Ga8As5Sb3 (R3m) by DFT (PBEsol) → unit cell volume (hexagonal axes) 1193 Å³, number of formula units Z 3, volume per atom 24.85 Å³
LaSeF (lanthanum fluoride selenide) (P63/mmc) by r2SCAN meta-GGA → volume of the unit cell 127.0 Å³, number of atoms in the cell 6, volume per atom 21.16 Å³
Gd2O3 (C2/m) by r2SCAN meta-GGA → unit cell volume 577.6 Å³, number of formula units Z 8
TeO2 (Fdd2) by SOGGA → unit cell volume (Z = 8) 364.1 Å³, volume per atom 15.17 Å³
Li2AgAs (lithium silver arsenide) (P63/mmc) by r2SCAN meta-GGA → volume of the conventional unit cell (8 atoms) 136.3 Å³
CuGe (copper germanide) (P63/mmc) by DFT (PBEsol) → cell volume V (Z = 2) 60.21 Å³
TbLiS2 (terbium lithium sulfide) (R-3m) by DFT (PBEsol) → conventional cell volume (hexagonal axes, Z = 3) 236.6 Å³
intermetallic LaFe2Sn (P63/mmc) by DFT (PBEsol) → volume of the conventional unit cell (8 atoms) 165.3 Å³
rock-salt SnTe (Fm-3m) by r2SCAN+rVV10, at 300 K with vibrations → unit cell volume (8 atoms) 259.4 Å³, volume per atom 32.43 Å³
ZrTiSi2 (zirconium titanium silicide) (Cmmm) by vdW-DF-cx → conventional cell volume 129.5 Å³, number of atoms in the cell 8
intermetallic TaPtTl (F-43m) by r2SCAN meta-GGA → volume of the unit cell 247.6 Å³, number of formula units Z 4, volume per atom 20.63 Å³
HfIn (Cmcm) by DFT (PBEsol) → unit cell volume 171.4 Å³, number of atoms in the cell 8, volume per atom 21.42 Å³
Na2CaTiO4 (sodium calcium titanium oxide) (Pmn21) by r2SCAN+U → cell volume 232.6 Å³, number of atoms in the cell 16
HfN4Si2 (P21/m) by DFT (PBEsol) → unit cell volume (Z = 2) 171.1 Å³
O8Se2TlY (P-3m1) by r2SCAN meta-GGA → cell volume V 220.6 Å³, number of atoms in the cell 12
SrHfO3 (strontium hafnate) (Imma) by MACE-MPA-0 (machine-learned potential) → unit cell volume 278.8 Å³, number of atoms in the cell 20
Bi2Ge2SbTe5 (R-3m) by r2SCAN+D4 → cell volume V (hexagonal axes, 60 atoms) 1875 Å³
TiPdSi2 (titanium palladium silicide) (Pmc21) by DFT (PBEsol) → unit cell volume 115.7 Å³, number of formula units Z 2, volume per atom 14.47 Å³
BaIr2B2H (I4mm) by r2SCAN meta-GGA → unit cell volume 176.2 Å³, number of atoms in the cell 12
Y2Fe3RhGe4 (Ibam) by r2SCAN meta-GGA → volume of the unit cell 676.8 Å³, number of atoms in the cell 40
Y6Cu5Zn (Cmmm) by r2SCAN meta-GGA → unit-cell volume (Z = 2) 505.4 Å³
InSn2Sb (indium tin antimonide) (I-42d) by r2SCAN+rVV10 → unit cell volume 563.5 Å³, number of formula units Z 4, volume per atom 35.22 Å³
Zr4IrRh2Co (Pm) by r2SCAN+rVV10 → cell volume V 140.1 Å³, number of atoms in the cell 8, volume per atom 17.51 Å³
Ge2N8Si3Sn (C2) by SevenNet-0 (machine-learned potential) → volume of the conventional unit cell 315.9 Å³, number of formula units Z 2
intermetallic WRe7 (Pmmm) by EAM (force field) → unit cell volume 119.5 Å³, number of atoms in the cell 8
As3GeSc4 (Pm-3m) by r2SCAN meta-GGA → unit cell volume 165.1 Å³, number of atoms in the cell 8
In4SnS7 (indium tin sulfide) (Pc) by r2SCAN+rVV10 → conventional cell volume 661.4 Å³, number of atoms in the cell 24
AsBiS3 (P21) by r2SCAN+rVV10 → unit cell volume (10 atoms) 254.9 Å³
Nb3TiO8 (P-43m) by MACE-MPA-0 (machine-learned potential) → volume of the conventional unit cell 129.5 Å³, number of atoms in the cell 12
As2Ca3CdN2Zn2 (Pm) by r2SCAN meta-GGA → cell volume 188.5 Å³, number of atoms in the cell 10
Fe3Zn5 (P4/mmm) by r2SCAN meta-GGA → volume of the unit cell 105.8 Å³, number of atoms in the cell 8
B2NP (P-6m2) by PET-MAD-S 1.6+D3(BJ) (machine-learned potential) → conventional cell volume 50.06 Å³, number of atoms in the cell 4